crystal	symmetry	system	method	remark	result
BaCu<sub>2</sub>Ga<sub>2</sub>	P4/nmm	-	MACE-MPA-0 (machine-learned potential)	-	lowest zone-center optical phonon frequency (negative if imaginary) 15.15 1/cm
RhPTe	Pbca	300 K	r²SCAN	-	cubic-to-harmonic force ratio in percent at classical thermal displacements 12; 100 × τ<sub>4ph</sub>⁻¹/τ<sub>total</sub>⁻¹ for heat-carrying modes 3; 100 × κ<sub>C</sub>/(κ<sub>P</sub> + κ<sub>C</sub>) 1
C3H7NS	P212121	-	r2SCAN+rVV10	-	3p-projected electron count per S site in the occupied bands 4.4; DOS-weighted average of E − E<sub>VBM</sub> over occupied S 3p states -1.52 eV
Cd<sub>3</sub>PbS<sub>3</sub>Se	Amm2	-	r2SCANh	-	strong optical absorption onset E<sub>onset</sub> at 10 μm⁻¹ 2.998 eV; R(589 nm) 21.02 %; real part of the complex refractive index at 589 nm 2.694; optical extinction coefficient at a wavelength of 589 nm 0.000; real part of the complex refractive index at 193 nm 2.211; optical extinction coefficient at a wavelength of 193 nm 2.129
LiTl<sub>2</sub>SnBr<sub>5</sub>	Cmc2<sub>1</sub>	-	r2SCAN+rVV10	-	computed band-gap energy 2.41 eV
Sr<sub>3</sub>TeSe<sub>2</sub>	Immm	mobile electrons	HSE06+SOC	-	Seebeck coefficient S at T = 300 K and doping concentration 1e+18 cm⁻³ -481 μV/K; Seebeck coefficient S at T = 300 K and doping concentration 1e+19 cm⁻³ -287 μV/K; Seebeck coefficient S at T = 300 K and doping concentration 1e+20 cm⁻³ -117 μV/K; Seebeck coefficient S at T = 300 K and doping concentration 1e+21 cm⁻³ -28 μV/K
MgNi2Cu3	P6/mmm	-	r²SCAN	-	λ at the reflectance dip 560 nm; reflectivity at the dip 50 %
Mg<sub>2</sub>Hg<sub>2</sub>OF<sub>6</sub>	Fd-3m	-	r²SCAN	-	bulk modulus K 110 GPa
PtTe	R-3m	scheme: MBD-FI, parts: layers	HSE06+MBD-FI (on r2SCAN+D4's structures)	-	HSE06 exfoliation energy per unit area with many-body dispersion (MBD-FI) 47.7 meV Å⁻²
CaInUCl<sub>6</sub>	P-31c	-	r2SCAN+U	-	electron effective mass in the ab plane 2.7 m₀; electron effective mass along c 3.6 m₀
BSiAsN<sub>4</sub>	R3	using the BSiPN<sub>4</sub> cell parameters	HSE06	-	⟨d<sub>NN</sub>⟩ 1.480 Å; average nearest-neighbor distance at the 4-coordinate As site 1.714 Å
MgCdSeS	P3m1	-	r2SCAN+rVV10	-	isochoric specific heat capacity (298 K) 0.372 J/(g K)
Ba2ScTaO6	P4/mmm	-	r²SCAN	-	E<sub>f</sub> -3.51 eV per atom
PdCu2Al3	P4/mmm	-	MACE-MPA-0 (machine-learned potential)	-	E<sub>f</sub> -0.42 eV per atom
CdZn<sub>2</sub>S<sub>3</sub>	Cc	-	HSE06	-	computed band-gap energy 2.82 eV
Si<sub>2</sub>N<sub>2</sub>O(110) grown on CaIn<sub>2</sub>P<sub>2</sub>(0001)	-	-	r2SCAN+rVV10	-	work of separation 1.58 J/m^2; minimum distance across the interface d<sub>min</sub> 2.11 Å; dipole potential step across the interface 1.16 eV
monoclinic FeAsO<sub>4</sub>	-	300 K	r2SCAN+U	-	phononic part of the thermal conductivity 4.3 W/(m K); phonon thermal conductivity of the isotopically pure crystal 4.4 W/(m K); lattice thermal conductivity at a grain size of 100 nm 3.2 W/(m K); phononic thermal diffusivity 1.8 mm²/s; isochoric heat capacity Cv 2.39 MJ/(m³ K); anharmonic linewidth/frequency (heat-capacity-weighted, %) 2.3
TaZr–ZrO<sub>2</sub> interface	-	-	r²SCAN	a learned potential made the glass	work function of the separated electrode 3.50 eV; unrelaxed W<sub>sep</sub> 3.78 J/m^2
BaIn<sub>2</sub>B<sub>2</sub>O<sub>7</sub>	Cmcm	-	PBEsol	-	computed direct gap E<sub>g</sub>,dir 2.916 eV
α-Al<sub>2</sub>O<sub>3</sub>	R-3c	chlorine-oxygen pair (Cl<sub>O</sub>–O<sub>i</sub>)	HSE06	Cl_O–O_i(+5) can rearrange into a lower defect; Cl_O–O_i(+5) has rearranged away from the named sites; Cl_O–O_i(+5) may not be converged; the host may rearrange around O_i(+2)	binding energy of the complex (Cl<sub>O</sub><sup>+1</sup> + O<sub>i</sub><sup>+2</sup> + 2 h⁺ ⇌ (Cl<sub>O</sub>–O<sub>i</sub>)<sup>+5</sup>, > 0 is attractive) 0.12 eV
HfV<sub>2</sub>O	Cmmm	-	r²SCAN	-	mass density 9.324 g cm⁻³; ⟨d<sub>NN</sub>⟩ 2.101 Å; a 4.456 Å; lattice constant b 7.996 Å; c lattice constant 2.963 Å; average nearest-neighbor distance at the 2-coordinate V site 2.058 Å
La<sub>6</sub>Ga<sub>2</sub>Sn	Immm	-	r²SCAN	metallic, and in good metals electrons carry most of the heat	B/G 2.60; longitudinal sound velocity 3.00 km/s; v<sub>t</sub> 1.51 km/s; mean sound speed 1.70 km/s; Θ<sub>D</sub> 158 K; minimum lattice thermal conductivity 0.33 W/(m K)
Zn(In<sub>0.25</sub>Al<sub>0.75</sub>)<sub>2</sub>Te<sub>4</sub>	I-4	random substitutional alloy	HSE06	-	computed E<sub>gap</sub> with SO coupling 1.90 eV; computed lowest direct bandgap 2.49 eV; computed E<sub>g</sub> bowing factor 0.88 eV
HfCu<sub>6</sub>Zn<sub>6</sub>	Immm	-	r²SCAN	-	V<sub>zz</sub>(Hf) 5.69 ×10²¹ V/m²; asymmetry parameter of the electric field gradient at Hf 0.59; magnitude of the Hf quadrupole coupling constant 463 MHz; highest nuclear quadrupole resonance frequency of hafnium 95.6 MHz